{"formula": "MgGa2Se2S2", "sg": "R-3m", "xc": "r2SCAN+rVV10", "vibrational contribution to the entropy at 50 K [J/(mol K)]": 20.3, "vibrational contribution to the entropy at 100 K [J/(mol K)]": 67.2, "vibrational contribution to the entropy at 200 K [J/(mol K)]": 151.9, "vibrational contribution to the entropy at 298 K [J/(mol K)]": 212.1, "vibrational contribution to the entropy at 600 K [J/(mol K)]": 328.3, "vibrational contribution to the entropy at 1000 K [J/(mol K)]": 416.5}
{"formula": "MgHf2Pt2", "sg": "P4/mbm", "xc": "DFT (r2SCAN)", "E_above_hull [meV/atom]": 42, "cohesive energy (E_coh) [eV atom⁻¹]": 6.12, "total density of states (TDOS) at EF [per eV per atom]": 0.63, "γ_band [mJ/(mol K²)]": 7.45, "density ρ [g/cm^3]": 13.45, "E_form (SOC) [eV atom⁻¹]": -0.961}
{"formula": "Co2TaSi2", "sg": "I4/mmm", "case": "-1.2% (100) biaxial strain", "xc": "PBEsol+DMFT", "coefficient of the T-linear term in the electronic heat capacity [mJ/(mol K²)]": 5.930}
{"formula": "Mn3Ge", "sg": "P63/mmc", "case": "under 16 GPa pressure", "xc": "PBEsol+DMFT", "coefficient of the T-linear term in the electronic heat capacity [mJ/(mol K²)]": 52.40, "measured": "Mn3Ge (phase not stated) at ambient pressure: Sommerfeld coefficient 22.48 mJ/(mol K²) (single crystal, fit over 2-15 K, low-temperature specific heat)"}